NiLaSi (space group I4₁md) by r²SCAN -> mass per unit volume 6.12 g/cm^3, energy above the lowest-energy combination of other phases 25 meV/atom, E_coh per atom 5.15 eV atom⁻¹, DOS at EF 0.79 per eV per atom
CrNaF₆ (space group R3̄) by r²SCAN+U -> mass per unit volume 2.88 g/cm^3, energy above the lowest-energy combination of other phases -30 meV/atom
HgPo (space group Fm-3m) by HSE06+D3 -> mass per unit volume 11.96 g/cm^3 [measured: density 11.1 g/cm³ (halite type)]
SnGaPt (space group F4̄3m) by r²SCAN+rVV10 -> mass per unit volume 10.75 g/cm^3, energy above the lowest-energy combination of other phases -2 meV/atom, E_coh per atom 4.75 eV atom⁻¹, DOS at EF 0.30 per eV per atom
ScCa₃ (space group P312), spin polarisation off by r²SCAN -> mass per unit volume 1.79 g/cm^3, E_coh per atom 2.52 eV atom⁻¹, DOS at EF 1.399 per eV per atom
amorphous Fe69Zr13Ni11B7 by r²SCAN (remark: a learned potential made the glass) -> mass density ρm 7.509 g/cm^3, formation energy relative to the pure elements 0.018 eV atom⁻¹
ZnCdGe₂Sb₄ (space group I4̄) by r²SCAN -> mass per unit volume 5.60 g/cm^3, energy above the lowest-energy combination of other phases 33 meV/atom, E_coh per atom 2.59 eV atom⁻¹
Sn₃Cu₄Ca₂Ge (space group P4̄m2) by r²SCAN -> mass per unit volume 6.30 g/cm^3
MnCaSiS₄ (space group I4̄) by r²SCAN -> mass per unit volume 2.72 g/cm^3, E_coh per atom 4.43 eV atom⁻¹
BSe (space group Fmm2) by r²SCAN+rVV10 -> mass per unit volume 4.518 g/cm^3, ⟨dNN⟩ 1.900 angstrom, cell parameter a 3.241 angstrom, lattice constant b 14.53 angstrom, lattice parameter c 5.605 angstrom, min. NN distance for B 1.710 angstrom
Co₂ScSb (space group Fm3̄m) by r²SCAN -> mass per unit volume 8.00 g/cm^3, energy above the lowest-energy combination of other phases 144 meV/atom, E_coh per atom 4.42 eV atom⁻¹, DOS at EF 0.16 per eV per atom
ZnCu₄Th (space group F4̄3m) by r²SCAN -> mass per unit volume 9.92 g/cm^3, energy above the lowest-energy combination of other phases 32 meV/atom, E_coh per atom 4.00 eV atom⁻¹, DOS at EF 0.12 per eV per atom
Ga₅NiMoTi (space group Pmm2) by r²SCAN -> mass per unit volume 7.853 g/cm^3, ⟨dNN⟩ 2.595 angstrom, cell parameter a 3.636 angstrom, lattice constant b 3.725 angstrom, lattice parameter c 8.603 angstrom, average nearest-neighbor distance at the 12-coordinate Ga site 2.777 angstrom
amorphous Si oxynitride with 54% N by r²SCAN+rVV10 (remark: a learned potential made the glass) -> mass density ρm 2.890 g/cm^3, elastic modulus 190 GPa, cation coordination number (mean) 4.01, avg. bond length 1.700 angstrom, formation energy relative to the pure elements -1.84 eV atom⁻¹
amorphous magnesium-tungsten-tantalum (57 at.% Mg, 30 at.% W and 13 at.% Ta) by r²SCAN (remark: a learned potential made the glass) -> mass density ρm 7.736 g/cm^3, CN_avg 12.315, avg. bond length 3.017 angstrom, formation energy relative to the pure elements 0.333 eV atom⁻¹
amorphous cobalt-zirconium-iron-boron (64 at.% Co, 17 at.% Zr, 7 at.% Fe and 12 at.% B) by r²SCAN (remark: a learned potential made the glass) -> mass density ρm 7.962 g/cm^3, formation energy relative to the pure elements -0.066 eV atom⁻¹
CaSr₄Si₂ (space group C2/c) by r²SCAN -> mass per unit volume 2.95 g/cm^3, energy above the lowest-energy combination of other phases 60 meV/atom, E_coh per atom 3.03 eV atom⁻¹, DOS at EF 0.11 per eV per atom
SrLaSn4 (space group P2/m) by r²SCAN -> mass per unit volume 6.102 g/cm^3, ⟨dNN⟩ 3.050 angstrom, cell parameter a 4.892 angstrom, lattice constant b 4.738 angstrom, lattice parameter c 8.235 angstrom, conventional unit-cell parameter β 90.16 degrees
Ga₂AuPtSr (space group P4/nmm) by r²SCAN (remark: elastically unstable) -> mass per unit volume 10 g/cm^3
CoCu₃ (space group Immm) by r²SCAN -> mass per unit volume 8.971 g/cm^3, ⟨dNN⟩ 2.472 angstrom, cell parameter a 2.591 angstrom, lattice constant b 4.227 angstrom, lattice parameter c 8.437 angstrom, average nearest-neighbor distance at the 8-coordinate Cu site 2.476 angstrom
Be₂Ni (space group R3m) by r²SCAN -> mass per unit volume 4.84 g/cm^3, E_coh per atom 4.29 eV atom⁻¹, DOS at EF 0.416 per eV per atom
Sn₃InSb (space group Cm) by r²SCAN+rVV10 -> mass per unit volume 7.26 g/cm^3, energy above the lowest-energy combination of other phases 114 meV/atom, E_coh per atom 3.13 eV atom⁻¹, DOS at EF 0.42 per eV per atom
Sr₅BaAs₃ (space group P1̄) by r²SCAN -> mass per unit volume 4.25 g/cm^3, energy above the lowest-energy combination of other phases 23 meV/atom, E_coh per atom 3.29 eV atom⁻¹, DOS at EF 0.14 per eV per atom
amorphous germanium-arsenic-tellurium (9 at.% Ge, 31 at.% As and 60 at.% Te) by r²SCAN+rVV10 (remark: a learned potential made the glass) -> mass density ρm 5.394 g/cm^3, elastic modulus 21.012 GPa, CN_avg 2.543, avg. bond length 2.650 angstrom, formation energy relative to the pure elements 0.099 eV atom⁻¹